DFT results

With r2SCAN+rVV10 with HSE06 band edges, we obtain for a missing Mg atom (VMg) in magnesium gallium tin arsenide (MgGa₂SnAs₄) in I-42m (at the allowed chemical potentials that minimize its formation energy) a formation energy with Fermi level at valence band top (charge +4) of 2.15 eV, a formation energy with Fermi level at valence band top (charge +3) of 2.02 eV, a formation energy with Fermi level at valence band top (charge +2) of 1.55 eV, a formation energy with Fermi level at valence band top (charge +1) of 2.18 eV, a formation energy with Fermi level at valence band top (charge -1) of 2.52 eV and a formation energy with Fermi level at valence band top (charge -2) of 2.86 eV.
Calculations on H in an interstitial position (Hᵢ) in lanthanum indium oxide (La₃InO₆) in Cmc2₁ (at the allowed chemical potentials that minimize its formation energy) with r2SCAN with HSE06 band edges yield a formation energy with Fermi level at valence band top (charge +1) of -1.92 eV and a formation energy with Fermi level at valence band top (charge -1) of 4.39 eV.
With r2SCAN with HSE06 band edges, we obtain for a B-for-O substitution (BO) in bixbyite indium sesquioxide (at the allowed chemical potentials that minimize its formation energy) (remark: further charges may be stable) a formation energy with Fermi level at valence band top (charge +3) of -4.70 eV.
With r2SCAN+rVV10 with HSE06 band edges, we obtain for an O-for-P substitution (OP) in ordered InAs₀.₈₇₅P₀.₁₂₅ in F-43m (at the allowed chemical potentials that minimize its formation energy) (remark: further charges may be stable) a formation energy with Fermi level at valence band top (charge 0) of 1.89 eV.
Calculations on a Si-for-B substitution (SiB) in NaBS₂O₈ in P2/c (at the allowed chemical potentials that minimize its formation energy) with r2SCAN with HSE06 band edges yield a formation energy with Fermi level at valence band top (charge +1) of -1.77 eV, a formation energy with Fermi level at valence band top (charge 0) of 3.23 eV and a formation energy with Fermi level at valence band top (charge -1) of 7.42 eV.
With r2SCAN+rVV10 with HSE06 band edges, we obtain for F on Te's site in Ag2HgSnTe3S in Cm (site 2a at 0.64 0 0.19, in the growth that favours it most) a formation energy with Fermi level at valence band top (charge +1) of 0.92 eV, a formation energy with Fermi level at valence band top (charge 0) of 1.47 eV and a formation energy with Fermi level at valence band top (charge -1) of 2.25 eV.
Calculations on Ta on Ti's site in LiTiF5 in C2/c (in the growth that favours it most) with r2SCAN with HSE06 band edges (remark: further charges may be stable) yield a formation energy with Fermi level at valence band top (charge +1) of -4.20 eV and a formation energy with Fermi level at valence band top (charge 0) of 0.39 eV.
Calculations on a Se interstitial (Seᵢ) in mercury beryllium selenide (HgBeSe₂) in I-42d (at the allowed chemical potentials that minimize its formation energy) with r2SCAN with HSE06 band edges yield a formation energy with Fermi level at valence band top (charge -2) of 6.44 eV.
Calculations on a N-for-Te substitution (NTe) in Ag₂SnTe₂S in Cmc2₁ (at the allowed chemical potentials that minimize its formation energy) with r2SCAN+rVV10 with HSE06 band edges yield a formation energy with Fermi level at valence band top (charge +1) of 4.27 eV, a formation energy with Fermi level at valence band top (charge 0) of 3.70 eV and a formation energy with Fermi level at valence band top (charge -1) of 3.98 eV.
With r2SCAN with HSE06 band edges, we obtain for a Li-for-Mg substitution (LiMg) in magnesium metagermanate ilmenite (at the allowed chemical potentials that minimize its formation energy) (remark: further charges may be stable) a formation energy with Fermi level at valence band top (charge +1) of 2.00 eV, a formation energy with Fermi level at valence band top (charge 0) of 1.76 eV and a formation energy with Fermi level at valence band top (charge -1) of 3.27 eV.
With r2SCAN with HSE06 band edges, we obtain for Cu in an interstitial position (Cuᵢ) in ferroelectric orthorhombic hafnium dioxide (at the allowed chemical potentials that minimize its formation energy) (remark: further charges may be stable) a formation energy with Fermi level at valence band top (charge +3) of -2.04 eV, a formation energy with Fermi level at valence band top (charge +2) of -1.37 eV, a formation energy with Fermi level at valence band top (charge +1) of 0.58 eV, a formation energy with Fermi level at valence band top (charge 0) of 5.50 eV and a formation energy with Fermi level at valence band top (charge -1) of 9.79 eV.
With r2SCAN with HSE06 band edges, we obtain for Cu in an interstitial position (Cuᵢ) in coesite (silicon dioxide) in C2/c (at the allowed chemical potentials that minimize its formation energy) (remark: further charges may be stable) a formation energy with Fermi level at valence band top (charge +2) of -2.03 eV, a formation energy with Fermi level at valence band top (charge +1) of -0.61 eV, a formation energy with Fermi level at valence band top (charge 0) of 5.27 eV and a formation energy with Fermi level at valence band top (charge -1) of 11.16 eV.